Task: estimate the r2SCAN+U result for the strontium copper ruthenium oxide Sr4CuRu3O12 (I4/mmm).
Answer: zz component of the Sr electric-field-gradient tensor in its principal axis system -1.87 ×10²¹ V/m², ηQ(Sr) 0.60, absolute value of eQV_zz/h at the strontium nucleus 13.8 MHz, maximum strontium nuclear quadrupole resonance (NQR) frequency 2.23 MHz, zz component of the Cu electric-field-gradient tensor in its principal axis system 27.3 ×10²¹ V/m² and ηQ(Cu) 0.00

Task: estimate the r²SCAN result for FORu (P42/m).
Answer: rms displacement of Ru along c at 298 K 0.054 Å, u_rms,⊥c(Ru, 298 K) 0.059 Å, rms displacement of O along c at 298 K 0.064 Å, u_rms,⊥c(O, 298 K) 0.078 Å, rms displacement of F along c at 298 K 0.076 Å and u_rms,⊥c(F, 298 K) 0.100 Å

Q: What does r2SCAN with HSE06 band edges give for a nitrogen-on-silicon antisite defect in Ca5N6Si2 (C2/m) (Wyckoff position 4i (0.35, 0, 0.93)) (remark: further charges may be stable)?
A: The unpaired-electron count n_unp at a net charge of +1 is 0.00, the unpaired-electron count n_unp at a net charge of -1 is 0.00 and the unpaired-electron count n_unp at a net charge of -3 is 2.

Q: What does LDA give for a sheet of Bi2SSe2 (remark: doubtful)?
A: The electron affinity χ is 5.67 eV.